compound	symmetry	method	conventional cell volume [Å³]	number of atoms in the cell	volume per atom [Å³]
cubic CuPt3Cd8	Pm-3m, cubic	PBEsol	248.8	12	20.74